Calculated properties

Formula	Space group	Method	Optical dielectric constant (real part, 633 nm)	ε″(633 nm)
tetragonal Ti3CoIr2	P4/mmm	DFT (r2SCAN)	13	27
tetragonal TaPt6Al	P4/mmm	DFT (r2SCAN)	17	32
tetragonal YMg4Zn2	P42/mnm	DFT (r2SCAN)	-18	18
rhombohedral CaMo6Se8	R-3	DFT (r2SCAN)	16	5.5
orthorhombic Sc3CuC4	Immm	DFT (r2SCAN)	0.69	11
hexagonal NbNiP2	P63/mmc	DFT (r2SCAN)	6.9	18
PtCu4	I4/m	DFT (r2SCAN)	-9.1	16
tetragonal Ba2Pt4ZnSb3	P-4m2	DFT (r2SCAN)	0.78	17
Sr2Ag7Al12	P-6	DFT (r2SCAN)	-6.3	30
Ti2Cr3Si	P63/mmc	DFT (r2SCAN)	-1.1	33
monoclinic Ta2NbZn	P21/m	DFT (r2SCAN)	-4.4	18
hexagonal BaAuIn	P-6m2	DFT (r2SCAN)	-8.1	11